Q: What does r2SCAN+SOC give for BiSb3S6 in P21/m (remark: The undoped crystal's own electrons and holes change the coefficient by 10 μV/K or more up to 10¹⁹ per cm³ at 900 K, and the second set's often at heavier doping and lower temperature too. Those values hang on the gap, and on giving electrons and holes the same relaxation time. r2SCAN usually makes a gap too narrow. HSE06 gives these bands a gap of 1.24 eV)?
A: The undoped Seebeck coefficient (best conducting, 600 K) is -522 μV/K, the undoped Seebeck coefficient (best conducting, 900 K) is -331 μV/K, the undoped Seebeck coefficient (second, 600 K) is -441 μV/K, the undoped Seebeck coefficient (second, 900 K) is -258 μV/K and the undoped Seebeck coefficient (third, 600 K) is -220 μV/K.

Q: What does DFT-r2SCAN give for ScMgIrSn in F-43m?
A: The nearest neighbours (Mg–Sn) is 2.84 Å, the nearest neighbours (Sc–Ir) is 2.84 Å and the nearest neighbours (Sc–Mg) is 2.84 Å.

Q: What does r2SCAN+U give for SrMoO3 in P-1?
A: The hole mass (at 42° from the normal to the ab plane) is 1.5 m_e and the hole mass (at 21° from the normal to the ac plane) is 1.6 m_e.

Q: What does DFT-r2SCAN give for Y3IrGa3Ge2 in P-62m?
A: The surface energy of the lowest termination of the easiest face is 0.93 J/m² and the work function of the lowest termination of the easiest face is 4.07 eV.

Task: estimate the r2SCAN+rVV10 result for the inverse perovskite Ti3InN(100)/monoclinic Ni3Sn4(001) interface.
Answer: work of separation 3.12 J/m², shortest distance across 2.01 Å and contact potential -0.83 eV

Q: What does optB88-vdW give for the (11-20) surface plane of SrZn2F6 in P-31m (8.0 Å film) (remark: doubtful: it includes the strain energy of another functional's geometry)?
A: The surface energy is 0.69 J/m².

Task: estimate the r2SCAN+SOC result for HgV2O6 in Pbca.
Answer: valence spin splitting 0.00 meV, valence spin splitting coefficient α 0.00 eV Å, conduction spin splitting 0.00 meV and conduction spin splitting coefficient α 0.00 eV Å

Q: What does DFT-r2SCAN give for La2Ru2Si2B in C2/m?
A: The mean Bader basin volume (La) is 22.1 Å³, the mean Bader basin volume (Ru) is 21.2 Å³, the mean Bader basin volume (Si) is 19.4 Å³ and the mean Bader basin volume (B) is 12.1 Å³.

Q: What does DFT-r2SCAN give for NiC2N4H2 in Pnnm (remark: without LO-TO splitting)?
A: The highest zone-center phonon is 3466 cm⁻¹.

Q: What does r2SCAN+rVV10 give for amorphous B75H25 (1.286 g/cc) (remark: a learned potential made the glass)?
A: The harmonic heat capacity (100 K) is 0.223 J/(g K), the harmonic heat capacity (150 K) is 0.463 J/(g K), the harmonic heat capacity (200 K) is 0.751 J/(g K), the harmonic heat capacity (250 K) is 1.04 J/(g K), the harmonic heat capacity (300 K) is 1.31 J/(g K) and the harmonic heat capacity (400 K) is 1.72 J/(g K).

Task: estimate the DFT-r2SCAN result for La2O(CN2)2 in C2/c.
Answer: electronic permittivity 4.33, ionic permittivity 9.72, refractive index 2.08, birefringence 0.279, reflectance below the gap 0.123 and electronic polarisability 15.7 Å³ per formula unit

Q: What does DFT-HSE06 give for Ba on Mo's site in 2H-MoS2 in P63/mmc (remark: further charges may be stable)?
A: The zero phonon line (electron capture at charge 0) is 1.16 eV, the relaxation energy (electron capture at charge 0) is 0.12 eV, the mean phonon energy (electron capture at charge 0) is 23 meV, the lower bound on the Huang Rhys factor (electron capture at charge 0) is 5.3, the classical barrier to nonradiative capture (electron capture at charge 0) is 2.16 eV and the emission peak if radiative (electron capture at charge 0) is 1.04 eV.

Task: estimate the r2SCAN+U result for AgCrF5 in C2/m (remark: has imaginary modes; without LO-TO splitting).
Answer: highest zone-center phonon 540 cm⁻¹

Q: What does r2SCAN+SOC give for negative charge carriers (e⁻) in Na2HgO2 in I4/mmm?
A: The Seebeck coefficient at 600 K (doping 1e+18 per cm³) is -673 μV/K, the Seebeck coefficient at 600 K (doping 1e+19 per cm³) is -475 μV/K, the Seebeck coefficient at 600 K (doping 1e+20 per cm³) is -277 μV/K and the Seebeck coefficient at 600 K (doping 1e+21 per cm³) is -89 μV/K.

Q: What does r2SCAN+SOC give for hole transport in In3AlSb4 in P-43m (remark: The undoped crystal's own electrons and holes change the coefficient by 10 μV/K or more up to 10¹⁸ per cm³ at 600 K and up to 10¹⁹ at 900 K, and the second set's often at heavier doping and lower temperature too. Those values, of which some even have their sign reversed, hang on the gap, and on giving electrons and holes the same relaxation time. r2SCAN usually makes a gap too narrow. HSE06 gives these bands a gap of 0.60 eV)?
A: The highest power factor over relaxation time (300 K) is 4.8 ×10¹⁰ W/(m K² s), the highest power factor over relaxation time (600 K) is 17 ×10¹⁰ W/(m K² s) and the highest power factor over relaxation time (900 K) is 37 ×10¹⁰ W/(m K² s).

Q: What does r2SCAN+rVV10 give for Rb4DyHo3Se8 in R-3m?
A: The nearest neighbours (Ho–Se) is 2.86 Å, the nearest neighbours (Dy–Se) is 2.87 Å and the nearest neighbours (Rb–Se) is 3.39 Å.